When HfZrN<sub>2</sub> (P-6m2) is calculated with GGA-PBE, the unit cell volume is 47.73 Å³, the number of formula units Z is 1 and the volume per atom is 11.93 Å³.
We ran r²SCAN on BiScInN<sub>3</sub> (I4mm) (remark: doubtful) and found that its cell volume (Z = 2) is 168.8 Å³.
When FrRbAg<sub>2</sub>Te<sub>2</sub> (C2/m) is calculated with r2SCAN+rVV10, the conventional cell volume is 427.8 Å³ and the number of formula units Z is 2.
We ran GGA-PBE on Ni<sub>3</sub>TiS<sub>5</sub> (P3m1) and found that its unit-cell volume is 158.4 Å³ and its number of atoms in the cell is 9.